Simulation summary

When the BaCaVO(PO4)2 (100) surface (P21/c) (half a layer of O termination above half a layer of O and O, from the bulk band edges) is calculated with r2SCAN+U, the surface ionization energy is 7.05 eV.

We ran HSE06+D3 on a Te dopant on a Si site (TeSi) in orthorhombic SiS2 (substituted fraction x = 1/16) and found that its lattice constant a is 5.697 Å, its lattice constant b is 10.11 Å, its lattice constant c is 5.583 Å, its mean distance from the doped site to its 4 nearest neighbours is 2.477 Å and its change in volume per atom is 3.050 %.